Formula & Symmetry & Functional & Result \\
\hline
LaTa$_3$O$_9$ & P2$_1$/m, #11 & r2SCAN & mean net atomic charge of La from Bader analysis 2.25 e; mean net atomic charge of Ta from Bader analysis 3.05 e; mean net atomic charge of O from Bader analysis -1.27 e \\
Er$_3$Ga$_5$ & Pnma, #62 & r2SCAN & mean net atomic charge of Er from Bader analysis 1.46 e; mean net atomic charge of Ga from Bader analysis -0.88 e \\
TaNiIr & C2/m, #12 & r2SCAN & mean net atomic charge of Ta from Bader analysis 1.53 e; mean net atomic charge of Ni from Bader analysis -0.23 e; mean net atomic charge of Ir from Bader analysis -1.30 e \\
RbNaMg$_2$P$_2$ & P4mm, #99 & r2SCAN+rVV10 & mean net atomic charge of Rb from Bader analysis 0.72 e; mean net atomic charge of Na from Bader analysis 0.84 e; mean net atomic charge of Mg from Bader analysis 1.60 e; mean net atomic charge of P from Bader analysis -2.37 e \\